Simulation summary

HISS gives intermetallic CaLaRhNi (Amm2) a calculated VBM–CBM gap of 0.00 eV. r2SCAN predicts that Na<sub>2</sub>BeSnAs<sub>2</sub> (sodium beryllium tin arsenide) (P3m1) has a CBM effective mass of 0.43 mₑ. r²SCAN+rVV10 predicts that Cs3Hg2SnBr9 (P-3m1) has a volume-normalized absorption cross section of a small nanosphere in water (400–700 nm) of 8.5 μm²/μm³ and a volume-normalized absorption cross section of a small nanosphere in water (700–1350 nm) of 15 μm²/μm³. HSE06 + spin-orbit coupling gives p-type carriers in Na<sub>2</sub>TiGeO<sub>5</sub> (P4/nmm) a maximum S²σ/τ at 300 K of 11 ×10¹⁰ W/(m K² s), a maximum S²σ/τ at 600 K of 19 ×10¹⁰ W/(m K² s) and a maximum S²σ/τ at 900 K of 24 ×10¹⁰ W/(m K² s). r²SCAN+rVV10 predicts that lead diselenide (Pa-3) has a V/N of 30.8 Å³ per atom. r²SCAN+rVV10 predicts that amorphous La<sub>2</sub>O<sub>3</sub>–Ta<sub>2</sub>O<sub>5</sub>–GeO<sub>2</sub> (33.1 mol% La<sub>2</sub>O<sub>3</sub>, 24.4 mol% Ta<sub>2</sub>O<sub>5</sub>, 42.5 mol% GeO<sub>2</sub>) (remark: a learned potential made the glass; this method failed its lab check; its conductivities tend to be low) has an Allen-Feldman thermal conductivity at 100 K of 0.356 W/(m·K), an Allen-Feldman thermal conductivity at 150 K of 0.464 W/(m·K), an Allen-Feldman thermal conductivity at 200 K of 0.540 W/(m·K), an Allen-Feldman thermal conductivity at 250 K of 0.594 W/(m·K), an Allen-Feldman thermal conductivity at 400 K of 0.682 W/(m·K) and an Allen-Feldman thermal conductivity at 500 K of 0.710 W/(m·K). r2SCAN gives Rb<sub>2</sub>HgSiSe<sub>4</sub> (I-42m) (remark: doubtful) a CBM effective mass of 0.36 mₑ. HSE06 gives NaAgHgGeSSe<sub>3</sub> (P1) ((010) biaxial strain, ε = +2%) a calculated VBM–CBM gap of 1.14 eV. r²SCAN+rVV10 gives Rb2Ag2SnCl6 (C2/m) a m<sub>h</sub>* (8° from c*) of 0.56 mₑ, a m<sub>h</sub>* (8° from a) of 1.1 mₑ and an effective mass of holes in the b direction of 3.8 mₑ. r2SCAN predicts that Sr4PdPt3 (Pmm2) has an interband ε<sub>2</sub> at 0.5 eV of 33, an interband ε<sub>2</sub> at 0.75 eV of 24, an interband ε<sub>2</sub> at 1 eV of 20, an interband ε<sub>2</sub> at 1.25 eV of 20, an interband ε<sub>2</sub> at 1.5 eV of 17 and an interband ε<sub>2</sub> at 2 eV of 12. r2SCAN predicts that Mn2Pd9Te (P4/mmm) has an elastic shear modulus of 46.2 GPa, an E-modulus of 126 GPa, a Poisson's ratio of 0.37, a crystal density of 10.7 g cm⁻³, a hydrostatic bulk modulus of 156 GPa and a universal anisotropy index A^U of 0.59. r2SCAN predicts that ordered MgP<sub>0.5</sub>Sb<sub>1.5</sub> (Cmc2<sub>1</sub>) (remark: doubtful) has a low-frequency dielectric constant of 15.7.